Mg3Au (P63/mmc)
functional: PBE
conventional cell volume (Z = 2): 163.6 Å³
volume per atom: 20.45 Å³

NaLiFe(PO₄)F (Pnma, No. 62)
functional: r²SCAN+U
unit cell volume: 794.9 Å³
number of formula units Z: 8
volume per atom: 11.04 Å³

C₁₀H₈N₃O₆V (C2, No. 5)
functional: r²SCAN+D3(BJ)-ATM
cell volume: 553.7 Å³
number of formula units Z: 2

C₈H₁₂O₄S (P2₁, No. 4)
functional: r²SCAN+rVV10
unit cell volume: 441.5 Å³
number of atoms in the cell: 50

AuCu₄ (I4/mmm, No. 139)
functional: PET-OMat-S (machine-learned potential)
cell volume V (10 atoms): 131.0 Å³
volume per atom: 13.10 Å³

hexagonal lithium peroxide
functional: r2SCAN
unit-cell volume: 65.60 Å³
number of atoms in the cell: 8
volume per atom: 8.200 Å³

cristobalite silica (P4₁2₁2, No. 92)
functional: LDA
volume of the conventional unit cell (12 atoms): 166.6 Å³

PdNi₂InSb (P3m1, No. 156)
functional: PET-OMat-S (machine-learned potential)
unit-cell volume: 84.29 Å³
number of atoms in the cell: 5

Ti₂TaVN₂ (P4mm, No. 99)
functional: PET-OMat-S (machine-learned potential)
volume of the unit cell (Z = 1): 72.59 Å³
volume per atom: 12.10 Å³

AgGaCl₃Br (P1, No. 1)
functional: PBEsol
unit cell volume (6 atoms): 177.2 Å³
volume per atom: 29.54 Å³

body-centered cubic sodium
functional: LDA
unit cell volume (2 atoms): 66.65 Å³

InGaNAs (Pmm2, No. 25)
functional: PBEsol
conventional cell volume (4 atoms): 74.37 Å³

MnFeB8 (P2/m)
functional: PBEsol
volume of the conventional unit cell: 70.69 Å³
number of formula units Z: 1

HfPtHg (P2₁/m, No. 11)
functional: MACE-MPA-0 (machine-learned potential)
cell volume V: 116.0 Å³
number of formula units Z: 2
volume per atom: 19.34 Å³

La3CoO7 (Cmcm)
functional: r²SCANh
unit-cell volume: 606.3 Å³
number of formula units Z: 4
volume per atom: 13.78 Å³

InBNAs (R3m, No. 160)
functional: r2SCAN
unit cell volume (hexagonal axes): 163.8 Å³
number of formula units Z: 3

Rb₂ScInBr₆ (R-3, No. 148)
functional: PET-OMAD-S (machine-learned potential)
unit cell volume (hexagonal axes): 1063 Å³
number of formula units Z: 3
volume per atom: 35.44 Å³

Ba2Sn3O8 (C2/m)
functional: PBE0
unit-cell volume (26 atoms): 419.1 Å³

Cu₂Ta₄O₁₁ (C222₁, No. 20)
functional: r²SCAN+U
unit cell volume: 836.4 Å³
number of formula units Z: 4
volume per atom: 12.30 Å³

chalcopyrite zinc silicon arsenide (I-42d, No. 122)
functional: revPBE
unit cell volume (16 atoms): 362.2 Å³
volume per atom: 22.64 Å³

BiSn₃Te₄ (R-3m, No. 166)
functional: r²SCAN+rVV10
unit cell volume (hexagonal axes, 24 atoms): 763.7 Å³

ReSeTe (P-3m1, No. 164)
functional: rVV10
unit cell volume (6 atoms): 145.2 Å³

La2CuPaO6 (P63/mmc)
functional: r2SCAN
cell volume V (20 atoms): 315.8 Å³

CaAuP (P63/mmc)
functional: BEEF-vdW
cell volume: 130.0 Å³
number of atoms in the cell: 6
volume per atom: 21.66 Å³

Ca2ThBr6 (P3m1)
functional: r²SCAN+rVV10
cell volume (9 atoms): 282.9 Å³

KCu3S2 (C2/m)
functional: HSE06
cell volume V (24 atoms): 441.1 Å³

CeO (R3m)
functional: MACE-MPA-0 (machine-learned potential)
remark: not the ground state
unit-cell volume (hexagonal axes, Z = 3): 119.8 Å³
volume per atom: 19.97 Å³

LaPtSb (Cmcm, No. 63)
functional: r2SCAN
conventional cell volume: 306.5 Å³
number of atoms in the cell: 12

Fe₅O₇ (Cm, No. 8)
functional: r²SCAN+U
unit cell volume (Z = 2): 234.7 Å³

Ti2S3Se (C2/m)
functional: HSE06+D3(BJ)
cell volume V: 444.7 Å³
number of formula units Z: 4

ZrTa₂SnC₂ (P-3m1, No. 164)
functional: r2SCAN
volume of the unit cell: 180.1 Å³
number of formula units Z: 2
volume per atom: 15.01 Å³

SrSc2O4 (Cmcm)
functional: SevenNet-l3i5 (machine-learned potential)
volume of the conventional unit cell: 361.1 Å³
number of atoms in the cell: 28